Computed values

According to r²SCAN+U, monoclinic Fe$_4$O$_9$P$_2$ (P2$_1$/c) has a splitting between the top valence band and the next same-spin band of 0.00 eV and an energy distance to the opposite-spin VBM of 0.43 eV. According to r²SCAN+U, triclinic Mo$_4$WFe$_5$Sr$_{10}$O$_{30}$ (P-1) has a splitting between the top valence band and the next same-spin band of 0.27 eV. According to r2SCAN, MgPt3O6 (Cmmm) has a frequency of the strongest IR mode of 631 cm-1, an intensity of the strongest IR band of 1661 km/mol, a ΣI_IR of 4241 km/mol and a highest polar longitudinal optical phonon frequency of 737 cm-1. According to r2SCAN, C7H5N (Pc) (remark: doubtful: it includes the strain energy of another functional's geometry) has a formation energy per atom of 0.14 eV/atom. According to r2SCAN, hexagonal Al$_3$PdBa$_2$ (P6$_3$/mmc) has a second-order elastic constant C$_{11}$ of 50.0 GPa, a second-order elastic constant C$_{12}$ of 19.6 GPa, a second-order elastic constant C$_{13}$ of 32.5 GPa, a second-order elastic constant C$_{33}$ of 113 GPa and a second-order elastic constant C$_{44}$ of 31.1 GPa. According to HSE06, the (11-20) trigonal MoW$_2$SiC$_4$ surface (P3m1) (4.7 Å thick) (remark: doubtful: this k-mesh is coarse for a metal) has a surface ionization potential of 4.85 eV. According to r2SCAN, orthorhombic AuCu$_2$Pt$_2$ (Cmmm) has an interband contribution to ε$_2$ at 3 eV of 11 and an interband contribution to ε$_2$ at 5 eV of 5.2. At the r2SCAN level, rhombohedral Cu$_2$PtPdSc$_4$ (R-3m) shows an occupation n_3d per Sc atom of 1.9, a centre of gravity of the occupied Sc 3d states with respect to the Fermi energy of -2.32 eV, an occupation n_4d per Pd atom of 9.3, a centre of gravity of the occupied Pd 4d states with respect to the Fermi energy of -3.75 eV, an occupation n_5d per Pt atom of 9.0 and a centre of gravity of the occupied Pt 5d states with respect to the Fermi energy of -4.00 eV. According to r2SCAN, tetragonal Al$_2$PtLaGe (I4mm) has an interband contribution to ε$_2$ at 0.5 eV of 24, an interband contribution to ε$_2$ at 0.75 eV of 33, an interband contribution to ε$_2$ at 1 eV of 30, an interband contribution to ε$_2$ at 1.25 eV of 28, an interband contribution to ε$_2$ at 1.5 eV of 22 and an interband contribution to ε$_2$ at 2 eV of 23. According to r²SCAN+rVV10, Fm-3m CaF2(110) on I41/a BaMoO4(001) has an interfacial work of separation of 0.582 J/m^2, a shortest distance across the interface of 2.46 Å and an interface dipole (ID) of -0.787 eV. At the r2SCAN level, orthorhombic K$_3$BS$_3$O$_{12}$ (Ibca) shows a Bader volume averaged over K sites of 20.3 Å3, a Bader volume averaged over B sites of 1.1 Å3, a Bader volume averaged over S sites of 3.7 Å3 and a Bader volume averaged over O sites of 16.9 Å3. At the r²SCAN+rVV10 level, Tl(10-10) [P6$_3$/mmc] on a Co$_2$Si(100) [Pnma] substrate shows an interfacial work of separation of 2.16 J/m^2, a shortest distance across the interface of 2.62 Å and a work function difference (Tl minus Co$_2$Si) of -0.41 eV. At the r2SCAN level, rhombohedral MgSbF$_6$ (R-3) shows a largest magnetic moment from the spin density integrated over an atomic sphere of 0.17 Bohr magnetons. At the DD-RSH-CAM level, interstitial Fe in cubic Sc$_2$O$_3$ (remark: further charges may be stable) shows a 300 K emission peak width (FWHM) for capture of a CBM electron by the +3 charge state of 0.73 eV. According to r2SCAN, orthorhombic Ga$_3$V$_{12}$Sb (Pmmm) has an average V Bader charge of 0.41 e, an average Ga Bader charge of -1.15 e and an average Sb Bader charge of -1.43 e. According to HSE06, N on O's site next to interstitial H in α-quartz SiO2 (P3221) has a binding energy of the complex for (N$_\text{O}$–H$_\text{i}$)$^{+}$ formed from N$_\text{O}^{0}$ + H$_\text{i}^{+}$ (> 0 is attractive) of 1.15 eV and a binding energy of the complex for (N$_\text{O}$–H$_\text{i}$)$^{0}$ formed from N$_\text{O}^{-}$ + H$_\text{i}^{+}$ (> 0 is attractive) of 3.70 eV. According to HSE06, monoclinic IrBaO$_3$ (C2/c) has a maximum absolute local magnetic moment on Ir (atomic-sphere integration) of 0.73 Bohr magnetons and a maximum absolute local magnetic moment on O (atomic-sphere integration) of 0.17 Bohr magnetons. According to WC, orthorhombic SnHg$_2$Cu$_4$GeO$_8$ (Amm2) has an electronic density of states near the Fermi level (within about 0.4 eV) of 0.419 states/eV per atom. According to HSE06, orthorhombic AuHg$_2$PO$_4$ (Pbam) has a theoretical band gap E$_g$ of 2.03 eV. According to r²SCAN+rVV10, glassy La$_2$O$_3$–HfO$_2$–Al$_2$O$_3$ (30.1 mol% La$_2$O$_3$, 49.6 mol% HfO$_2$, 20.3 mol% Al$_2$O$_3$) (remark: a learned potential made the glass; this method failed its lab check; its conductivities tend to be low) has a κ$_{AF}$ at 600 K of 0.879 W m-1 K-1. At the r2SCAN level, orthorhombic BiP$_3$O$_9$ (C222$_1$) shows a static dielectric constant κ of 13.2. According to r2SCAN, the (10-10) surface of Ce5AgSn3 (P63/mcm) (ending in Sn over Ce) has a surface formation energy of 0.87 J/m^2. According to r2SCAN, tetragonal Rh$_5$FeSc$_4$ (P4/mmm) has a Fermi-level density of states of 0.33 per eV per atom. At the r²SCAN+rVV10 level, glassy C$_{83}$Si$_{17}$ (2.318 g/cm3) (remark: a learned potential made the glass; this method failed its lab check; its conductivities tend to be low) shows an AF thermal conductivity at 300 K of 1.27 W m-1 K-1 and a thermal diffusivity at 300 K of 0.702 mm²/s.